Calculated properties

PET-OMat-S (machine-learned potential) predicts that Sr2CoAuP2 (space group P-6m2) has a unit cell volume (6 atoms) of 132.8 Å³ and a volume per atom of 22.14 Å³. r2SCAN predicts that rhombohedral Be9Ni (space group R3m) has a unit cell volume (hexagonal axes) of 250.2 Å³ and a number of formula units Z of 3. PBEsol gives hexagonal ZrO a unit cell volume (6 atoms) of 75.51 Å³. PET-OMAD-S (machine-learned potential) predicts that TaNb2MoP4 (space group P3m1) has a unit cell volume (Z = 1) of 120.9 Å³. PET-OMat-S+D3(BJ) (machine-learned potential) predicts that orthorhombic ordered Mo0.75W0.25S2 (space group Imm2) has a unit cell volume of 420.6 Å³, a number of atoms in the cell of 24 and a volume per atom of 17.53 Å³. HSE06 predicts that monoclinic In6Rh7PtSc2 (space group Pm) has a unit cell volume of 263.7 Å³, a number of formula units Z of 1 and a volume per atom of 16.48 Å³. PBEsol predicts that monoclinic Sr2N2Cl (space group C2/c) has a unit cell volume (20 atoms) of 384.8 Å³ and a volume per atom of 19.24 Å³. PET-OMAD-S+D3(BJ) (machine-learned potential) predicts that stannite Cu2CdSiTe4 (space group I-42m) has a unit cell volume (Z = 2) of 423.2 Å³ and a volume per atom of 26.45 Å³. r2SCAN predicts that tetragonal RuKF2Cl2 (space group P4/mmm) has a unit cell volume (Z = 1) of 126.0 Å³ and a volume per atom of 21.00 Å³. r2SCAN predicts that cubic InMgY6 (space group Pm-3) has a unit cell volume of 238.5 Å³ and a number of formula units Z of 1. r²SCAN+D4 predicts that Al2Si3O8(OH)2 (space group P1) has a unit cell volume (Z = 1) of 182.9 Å³. r2SCAN gives pyrochlore Y2Ge2O7 (space group Fd-3m) a unit cell volume of 975.0 Å³ and a number of formula units Z of 8. r²SCAN+U gives orthorhombic GaFeMgO4 (space group Imma) a unit cell volume (Z = 4) of 297.1 Å³ and a volume per atom of 10.61 Å³. r2SCAN gives cubic AlCu2Y (space group Fm-3m) a unit cell volume of 264.8 Å³ and a number of formula units Z of 4. SCAN+rVV10 predicts that SrAsH (space group R3m) has a unit cell volume (hexagonal axes, Z = 3) of 198.5 Å³. PBE+D4 gives Zn4S3O (space group P-43m) a unit cell volume (Z = 1) of 140.1 Å³. PBEsol+SOC predicts that PbFCl-type LaOI (space group P4/nmm) (remark: doubtful: it relaxed to a cell whose proportions differ from the given one's by over 8%) has a unit cell volume of 156.2 Å³, a number of formula units Z of 2 and a volume per atom of 26.04 Å³. r2SCAN predicts that hexagonal PdBaS (space group P63/mmc) has a unit cell volume of 141.7 Å³ and a number of formula units Z of 2. r²SCAN+rVV10 predicts that Ti2InN (space group P63/mmc) has a unit cell volume of 113.4 Å³ and a number of formula units Z of 2. HSE06 gives tetragonal SnHgNa2S4 (space group I-4) a unit cell volume (Z = 2) of 434.7 Å³. PET-OMAD-S (machine-learned potential) gives triclinic Ga2In4As3PSb2 (space group P1) a unit cell volume (Z = 1) of 332.2 Å³ and a volume per atom of 27.68 Å³. SCAN+rVV10 gives cubic InNi4Gd (space group F-43m) a unit cell volume of 336.4 Å³ and a number of formula units Z of 4. PBE predicts that monoclinic Na2TeO4 (space group P2/c) has a unit cell volume of 223.3 Å³ and a number of atoms in the cell of 14. WC gives CsSrF3 (space group Pm-3m) a unit cell volume of 106.4 Å³, a number of formula units Z of 1 and a volume per atom of 21.28 Å³.